Computed values

compound & space group & method & bulk elastic modulus [GPa] \\
\hline
ScTaPt$_2$Sn$_2$ & Pmn2$_1$ & r²SCAN & 147 \\
SnGe & Pmma & r²SCAN & 54 \\
MgGa$_2$SnN$_4$ & Pmm2 & GGA-PBEsol & 150 \\
Ti$_4$SnSbN$_2$ & P$\bar{6}$m2 & r²SCAN & 150 \\
PdNiIn2 & Fm-3m & r²SCAN & 135 \\
PdInSb & Cmce & r²SCAN & 92 \\
CaZn$_5$O$_6$ & C222 & rigid-ion Morse (force field) & 131 \\
SrCa4Mg & P4/mmm & SevenNet-0 (machine-learned potential) & 16 \\
ScHfCoCu & F-43m & r²SCAN & 121 \\
MgSnS$_3$ & Pnma & PET-OMAD-S (machine-learned potential) & 69 \\
CsKPdICl3 & Pm & GGA-PBEsol & 12 \\
magnesium antimonate (MgSb$_2$O$_6$) & P4$_2$/mnm & r²SCAN & 187 \\